monoclinic ordered AlP0.5Sb0.5 [Cm, No. 8] by SCAN+rVV10 -> ΔEf -0.41 eV atom⁻¹
monoclinic PtRh2Ni6 [C2/m, No. 12] by r2SCAN meta-GGA -> ΔEf -0.02 eV atom⁻¹
WRu2Ir [P4/mmm] by SevenNet-0 (machine-learned potential) -> ΔEf -0.21 eV atom⁻¹
ScAlV2O6 [P1] by r²SCAN+U -> ΔEf -3.04 eV atom⁻¹
rhombohedral AgInSeTe [R-3m, No. 166] by DFT-LDA (remark: doubtful: it includes the strain energy of another functional's geometry) -> ΔEf -0.19 eV atom⁻¹
SnSeS [Pmn21] by r²SCAN+rVV10 -> ΔEf -0.47 eV atom⁻¹
trigonal HfBaN2O8 [P-3, No. 147] by MACE-MPA-0 (machine-learned potential) -> ΔEf -1.46 eV atom⁻¹
orthorhombic HfPb2OS3 [Immm, No. 71] by DFT (PBEsol) -> ΔEf -1.28 eV atom⁻¹
triclinic Li2Cs2SiO4 [P-1, No. 2] by r2SCAN meta-GGA -> ΔEf -2.37 eV atom⁻¹
trigonal Ni2CoHf3Si3 [P3m1, No. 156] by HSE06 hybrid DFT (remark: doubtful: it includes the strain energy of another functional's geometry) -> ΔEf -0.43 eV atom⁻¹
cubic GaIrFeMn [F-43m, No. 216] by r2SCAN meta-GGA -> ΔEf -0.29 eV atom⁻¹
IrRhCo8 [P21/m], 2 + 2 superlattice by r2SCAN meta-GGA (remark: doubtful: it includes the strain energy of another functional's geometry) -> ΔEf 0.03 eV atom⁻¹
monoclinic ZnSn2PbSe2S2 [Cm, No. 8] by HSE06 hybrid DFT -> ΔEf -0.53 eV atom⁻¹
HfZrZn2 [P4/mmm] by SCAN+rVV10 -> ΔEf -0.33 eV atom⁻¹
NbIr2Fe [Cmcm] by MACE-MPA-0 (machine-learned potential) -> ΔEf -0.41 eV atom⁻¹
tetragonal RuGdSr2O6 [I4/m, No. 87] by r2SCAN meta-GGA -> ΔEf -2.67 eV atom⁻¹